Calculated properties

[r2SCAN meta-GGA] Pt2Cu2ZnGa2 in C2/m, monoclinic: nearest neighbours (Cu–Cu) = 2.55 Å, nearest neighbours (Pt–Ga) = 2.56 Å, nearest neighbours (Pt–Zn) = 2.64 Å
[r2SCAN meta-GGA] MgNiCu14 in Amm2, orthorhombic: nearest neighbours (Cu–Cu) = 2.50 Å, nearest neighbours (Ni–Cu) = 2.52 Å, nearest neighbours (Mg–Ni) = 2.54 Å
[r²SCAN+rVV10] NbMo2Te6 in C2/m: nearest neighbours (Mo–Te) = 2.65 Å, nearest neighbours (Nb–Te) = 2.77 Å
[r²SCAN+rVV10] C14H12CaN2O10 in P-1, triclinic: nearest neighbours (O–H) = 0.96 Å, nearest neighbours (C–H) = 1.08 Å, nearest neighbours (O–N) = 1.22 Å, nearest neighbours (C–O) = 1.25 Å, nearest neighbours (C–C) = 1.39 Å, nearest neighbours (Ca–O) = 2.33 Å
[r2SCAN meta-GGA] SrIrCuZn in R3m, rhombohedral: nearest neighbours (Ir–Zn) = 2.50 Å, nearest neighbours (Cu–Zn) = 2.53 Å, nearest neighbours (Sr–Cu) = 2.90 Å
[r²SCAN+rVV10] Sn3SeS2 in C2/c, monoclinic: nearest neighbours (Sn–S) = 2.84 Å, nearest neighbours (Sn–Se) = 2.93 Å
[r2SCAN meta-GGA] K2NbO3F in I4mm, tetragonal: nearest neighbours (Nb–O) = 1.82 Å, nearest neighbours (Nb–F) = 2.26 Å, nearest neighbours (K–F) = 2.60 Å, nearest neighbours (K–O) = 2.80 Å
[r2SCAN meta-GGA] anilite Cu7S4: nearest neighbours (Cu–S) = 2.23 Å
[r2SCAN meta-GGA] PdCu2Zn3 in P4/mmm, tetragonal: nearest neighbours (Cu–Zn) = 2.53 Å, nearest neighbours (Pd–Zn) = 2.62 Å
[r2SCAN meta-GGA] Sc4BiSb2As in P2/m: nearest neighbours (Sc–As) = 2.82 Å, nearest neighbours (Sc–Sb) = 2.88 Å, nearest neighbours (Sc–Bi) = 2.93 Å
[r2SCAN meta-GGA] Mn5As4 in Cmc2_1, orthorhombic: nearest neighbours (Mn–As) = 2.49 Å
[r²SCAN+rVV10] Sr4OI6 in P6_3mc, hexagonal: nearest neighbours (Sr–O) = 2.38 Å, nearest neighbours (Sr–I) = 3.32 Å